First-principles data

[DFT-r2SCAN] La2AuSn [Amm2]: energy above the hull (EAH) = 40 meV per atom, atomization energy per atom = 4.52 eV atom⁻¹, electronic density of states at the Fermi level N(EF) = 0.80 per eV per atom, γ_bare = 7.56 mJ/(mol K²), theoretical density = 8.10 g cm⁻³, formation energy with SOC = -0.899 eV atom⁻¹
[DFT-r2SCAN] Mg3CrRh4 [P4/mmm]: energy above the hull (EAH) = 6 meV per atom, atomization energy per atom = 4.21 eV atom⁻¹, electronic density of states at the Fermi level N(EF) = 0.43 per eV per atom, γ_bare = 8.08 mJ/(mol K²), theoretical density = 7.76 g cm⁻³
[DFT-r2SCAN] eta-Mo3Co3N: energy above the hull (EAH) = 12 meV per atom, atomization energy per atom = 5.27 eV atom⁻¹, electronic density of states at the Fermi level N(EF) = 0.64 per eV per atom, γ_bare = 10.64 mJ/(mol K²), theoretical density = 9.52 g cm⁻³
[DFT-r2SCAN] HfNb3Mn4 [P4/mmm]: energy above the hull (EAH) = 107 meV per atom, atomization energy per atom = 4.81 eV atom⁻¹, electronic density of states at the Fermi level N(EF) = 0.50 per eV per atom, γ_bare = 9.52 mJ/(mol K²), theoretical density = 9.71 g cm⁻³, formation energy with SOC = 0.009 eV atom⁻¹
[PET-MAD, harmonic, at constant volume, on a structure that the potential relaxed and DFT didn't] Co2Sn2Ge [Pmma]: harmonic heat capacity at 298 K by a learned potential = 117.0 J/(mol K)
[r2SCAN+U+rVV10] Na3Mn2Br8 [C2/m]: energy above the hull (EAH) = 77 meV per atom, electronic density of states at the Fermi level N(EF) = 0.43 per eV per atom, γ_bare = 13.3 mJ/(mol K²), theoretical density = 3.86 g cm⁻³
[PBEsol+DMFT] Ni8CuAu [C2/m]: Sommerfeld coefficient γ = 203.6 mJ/(mol K²)
[r2SCAN+rVV10] BaAu2Bi2 [P21/m]: energy above the hull (EAH) = 0.0 meV per atom, atomization energy per atom = 3.56 eV atom⁻¹, electronic density of states at the Fermi level N(EF) = 0.32 per eV per atom, γ_bare = 3.80 mJ/(mol K²), theoretical density = 11.13 g cm⁻³, formation energy with SOC = -0.544 eV atom⁻¹
[r2SCAN+rVV10] MgZnTeSe [R3m]: S_vib at 50 K = 21.6 J/(mol K), S_vib at 100 K = 56.0 J/(mol K), S_vib at 200 K = 110.0 J/(mol K), S_vib at 298 K = 146.4 J/(mol K), S_vib at 600 K = 214.0 J/(mol K), S_vib at 1000 K = 264.4 J/(mol K)
[DFT-r2SCAN] Sr2Rh3Ir [R-3m]: energy above the hull (EAH) = 7 meV per atom, atomization energy per atom = 4.80 eV atom⁻¹, electronic density of states at the Fermi level N(EF) = 0.78 per eV per atom, γ_bare = 11.10 mJ/(mol K²), theoretical density = 9.86 g cm⁻³, formation energy with SOC = -0.300 eV atom⁻¹
[PBEsol+DMFT] NbSnS3Se [P3m1], constrained to the NbPtS3Se lattice: Sommerfeld coefficient γ = 6.174 mJ/(mol K²)
[DFT-r2SCAN] TiTa3In2C2 [P3m1]: energy above the hull (EAH) = 27 meV per atom, atomization energy per atom = 6.64 eV atom⁻¹, electronic density of states at the Fermi level N(EF) = 0.37 per eV per atom, γ_bare = 6.96 mJ/(mol K²), theoretical density = 11.43 g cm⁻³, formation energy with SOC = -0.573 eV atom⁻¹